hafnium vanadium carbide HfV3C4 (space group No. 166), neutral vanadium vacancy (Vac_V) (site 1 of 2), 32-atom cell, from the pure elements
functional: PBEsol
E_form: 6.2 eV

Ir2Ba2BGe2 (space group No. 12), neutral germanium-on-boron antisite defect (Ge_B), 28-atom cell, from the pure elements
functional: HSE06
remark: doubtful: it includes the strain energy of another functional's geometry
E_form: 0.7 eV

V2Cr3 (space group I4/mmm), neutral Cr vacancy (14-fold site), 25-atom cell, V-rich
functional: r2SCAN
E_form: 3.4 eV

Ti4GaGe7 (space group C2), neutral Ge vacancy (site 2 of 5), 48-atom cell, from the pure elements
functional: HSE06
remark: doubtful: it includes the strain energy of another functional's geometry
E_form: 1.2 eV

Zr2ON2 (space group No. 1), neutral oxygen vacancy (V_O), site 1a at 0.99 0.55 0.75, O-rich
functional: r2SCAN
E_form: 6.3 eV

scandium indium nitride ScInN2 (space group No. 47), neutral nitrogen vacancy (V_N) (next to 6 In), 24-atom cell, from the pure elements
functional: r2SCAN+rVV10
E_form: 2.5 eV

Y5Ir2 intermetallic (space group No. 15), neutral yttrium vacancy (V_Y), site 8f at 0.09 0.38 0.92, Y-rich
functional: r2SCAN
E_form: 2.3 eV

Ca2MnSnSe4 (space group P2/m), neutral Se vacancy (next to 3 Ca, 1 Mn and 2 Sn), 32-atom cell, from the pure elements
functional: r2SCAN
E_form: 3.5 eV

NiZnSn intermetallic (space group No. 216), neutral zinc vacancy (V_Zn), Zn-rich
functional: r2SCAN
remark: ends as Ni on Zn's site beside a vacancy of Ni
E_form: 1.1 eV

rubidium cadmium oxide Rb2CdO2 (space group No. 60), neutral rubidium vacancy (V_Rb), Rb-rich
functional: r2SCAN
E_form: 2.6 eV

AgAu3Sn intermetallic (space group No. 15), neutral silver vacancy (V_Ag), 30-atom cell, from the pure elements
functional: PET-OMAD-S (machine-learned potential)
E_form: 0.4 eV

La2Ir intermetallic (space group No. 164), neutral hydrogen in an interstitial position (H_i), 27-atom cell, La-rich
functional: r2SCAN
E_form: -0.7 eV

magnesium yttrium copper silicide Mg3Y3CuSi2 (space group No. 189), neutral magnesium-on-silicon antisite defect (Mg_Si), 27-atom cell, from the pure elements
functional: OFR2
remark: doubtful: it includes the strain energy of another functional's geometry
E_form: 2.4 eV

hafnium iron selenide Hf6FeSe2 (space group No. 157), neutral hafnium vacancy (V_Hf) (14-fold site), 27-atom cell, from the pure elements
functional: r2SCAN
E_form: 2.3 eV

barium iridium oxide Ba2IrO6 (space group No. 225), neutral barium vacancy (V_Ba), 72-atom cell, from the pure elements
functional: HSE06
remark: doubtful: it includes the strain energy of another functional's geometry
E_form: 8.4 eV

chalcopyrite AlGaN2, neutral nitrogen vacancy (V_N), N-rich
functional: r2SCAN
E_form: 5.1 eV